Computed values

r²SCAN+rVV10 predicts that AgHfCl$_{6}$ in C2/m has a conventional cell volume of 437.6 Å³ and a number of atoms in the cell of 16. r²SCAN+D3(BJ) gives zinc-blende gallium(III) phosphide a unit cell volume of 162.4 Å³ and a number of atoms in the cell of 8. SevenNet-l3i5 (machine-learned potential) gives KAgC$_{2}$ in P4/mmm a volume of the conventional unit cell (Z = 1) of 100.3 Å³. HSE06 gives Cs2TiWN4 in I-4 a volume of the conventional unit cell (Z = 2) of 323.0 Å³. PBEsol gives Pd$_{3}$Pt$_{2}$ in I4/mmm a cell volume V (Z = 2) of 147.0 Å³ and a volume per atom of 14.70 Å³. HSE06 gives MgZn$_{3}$Se$_{4}$ in C2/m a unit cell volume of 313.5 Å³, a number of formula units Z of 2 and a volume per atom of 19.59 Å³. PBEsol gives VMoN$_{2}$ in P$\bar{3}$m1 a unit-cell volume (Z = 1) of 36.54 Å³. PET-OMAD-S (machine-learned potential) predicts that La$_{2}$Y$_{2}$Si$_{3}$ in P$\bar{6}$m2 has a unit cell volume (7 atoms) of 213.5 Å³ and a volume per atom of 30.50 Å³. PBEsol gives LaAuGe in P6$_{3}$mc a unit-cell volume of 137.8 Å³, a number of formula units Z of 2 and a volume per atom of 22.97 Å³. r²SCAN+rVV10 gives RbCaScS$_{3}$ in P2$_{1}$/m a volume of the unit cell of 287.3 Å³ and a number of formula units Z of 2. PET-OMat-S+D3(BJ) (machine-learned potential) predicts that Y4N2STeSe in Cm has a unit cell volume (Z = 2) of 403.3 Å³ and a volume per atom of 22.41 Å³. r²SCAN+rVV10 gives Bi$_{2}$WO$_{7}$ in Cm a conventional cell volume of 1926 Å³, a number of formula units Z of 14 and a volume per atom of 13.76 Å³. r2SCAN predicts that TiBiO$_{3}$ in Pm$\bar{3}$m has a conventional cell volume (Z = 1) of 61.08 Å³ and a volume per atom of 12.22 Å³. r2SCAN gives Co$_{3}$GeAl$_{2}$ in P4/mmm a unit cell volume (6 atoms) of 69.16 Å³ and a volume per atom of 11.53 Å³. r2SCAN gives ScCoB2 in Pnma a unit cell volume of 160.3 Å³, a number of atoms in the cell of 16 and a volume per atom of 10.02 Å³. r2SCAN predicts that LuMnSn2 in Pbam has a unit cell volume of 1057 Å³, a number of atoms in the cell of 48 and a volume per atom of 22.02 Å³. r²SCAN+rVV10 gives gallia in Pnma a conventional cell volume of 208.0 Å³ and a number of formula units Z of 4. PBE+D3(BJ) gives tetradymite-type Sb$_{2}$SeTe$_{2}$ a volume of the unit cell (hexagonal axes, 15 atoms) of 445.2 Å³. r²SCAN+D3(BJ) predicts that ordered W$_{0.25}$Mo$_{0.75}$Se$_{2}$ in P$\bar{6}$m2 has a unit cell volume of 245.7 Å³ and a number of atoms in the cell of 12. r²SCAN+U predicts that FeAlIrO$_{6}$ in P312 has a cell volume V (9 atoms) of 89.73 Å³ and a volume per atom of 9.970 Å³. r2SCAN predicts that AlB2-type zirconium boride has a cell volume (3 atoms) of 30.87 Å³ and a volume per atom of 10.29 Å³. r²SCAN+rVV10 gives C9H11NOS in P-1 a unit cell volume of 427.3 Å³, a number of formula units Z of 2 and a volume per atom of 9.290 Å³. HSE06 gives Rb$_{2}$CdSiTe$_{4}$ in I$\bar{4}$2m a unit cell volume (16 atoms) of 581.6 Å³. HSE06 predicts that ordered Sr$_{0.25}$Ca$_{0.75}$O in I4/mmm has a unit cell volume of 234.9 Å³ and a number of atoms in the cell of 16. PBEsol+D3(BJ) gives AgNCO in P-1 a volume of the unit cell of 223.8 Å³ and a number of formula units Z of 4. MACE-MPA-0 (machine-learned potential) predicts that BaAg2SnS4 in I222 has a volume of the conventional unit cell of 416.0 Å³ and a number of atoms in the cell of 16. r2SCAN predicts that Sc$_{12}$TiAl$_{3}$ in P4/mmm has a unit cell volume (Z = 1) of 354.6 Å³. GFN1-xTB (tight binding) predicts that hcp copper in P6$_{3}$/mmc has a volume of the conventional unit cell of 27.99 Å³ and a number of atoms in the cell of 2. PBEsol predicts that TaNb$_{4}$N$_{5}$ in Amm2 has a unit cell volume of 212.9 Å³ and a number of formula units Z of 2. r2SCAN gives MgLa$_{2}$Rh$_{3}$Ga$_{4}$ in P$\bar{4}$m2 a volume of the conventional unit cell (10 atoms) of 195.5 Å³. PBEsol gives NiFe$_{3}$ in R$\bar{3}$m a unit-cell volume (hexagonal axes, 12 atoms) of 132.3 Å³. MACE-MPA-0 (machine-learned potential) gives TmZnSn in P6$_{3}$/mmc a cell volume V (Z = 2) of 133.3 Å³ and a volume per atom of 22.22 Å³.